compound; space group; functional; result
strontium nickel palladium silicide (SrNiPdSi2); I-4m2; r²SCAN; "ε2^inter(3 eV) 9.9; ε2^inter(5 eV) 6.5"
Zr2Pd4Al3; C2/m; r²SCAN; "ε2^inter(0.5 eV) 76; ε2^inter(0.75 eV) 43; ε2^inter(1 eV) 29; ε2^inter(1.25 eV) 21; ε2^inter(1.5 eV) 18; ε2^inter(2 eV) 15"
Ba3Pd4Ag2; C2/m; r²SCAN; "ε2^inter(0.5 eV) 9.5; ε2^inter(0.75 eV) 10; ε2^inter(1 eV) 9.0; ε2^inter(1.25 eV) 9.6; ε2^inter(1.5 eV) 11; ε2^inter(2 eV) 12"
La-Au-Ga compound LaAuGa2; Cmcm; r²SCAN; "ε2^inter(3 eV) 15; ε2^inter(5 eV) 7.2"
platinum gallium silicide (Pt2GaSi); Pmmn; r²SCAN; "ε2^inter(3 eV) 9.0; ε2^inter(5 eV) 8.6"
YZrAu6; Pmm2; r²SCAN; "ε2^inter(3 eV) 11; ε2^inter(5 eV) 9.8"
Pa2N2Po; I4/mmm; r²SCAN; "ε2^inter(3 eV) 9.5; ε2^inter(5 eV) 9.4"
Pt3Se4; R-3m; r2SCAN+rVV10; "ε2^inter(0.5 eV) 18; ε2^inter(0.75 eV) 22; ε2^inter(1 eV) 39; ε2^inter(1.25 eV) 37; ε2^inter(1.5 eV) 32; ε2^inter(2 eV) 24"
Pd-Ag-Zn compound Pd3AgZn4; Pmmm; r²SCAN; "ε2^inter(0.5 eV) 94; ε2^inter(0.75 eV) 29; ε2^inter(1 eV) 13; ε2^inter(1.25 eV) 8.7; ε2^inter(1.5 eV) 6.0; ε2^inter(2 eV) 5.3"
CaEuPb2; P4/mmm; r²SCAN; "ε2^inter(0.5 eV) 68; ε2^inter(0.75 eV) 54; ε2^inter(1 eV) 28; ε2^inter(1.25 eV) 18; ε2^inter(1.5 eV) 16; ε2^inter(2 eV) 9.7"
Y-Zn-Ga compound YZnGa; Immm; r²SCAN; "ε2^inter(3 eV) 12; ε2^inter(5 eV) 9.7"
BaAu3Ga4; P4/mmm; r²SCAN; "ε2^inter(3 eV) 7.6; ε2^inter(5 eV) 4.5"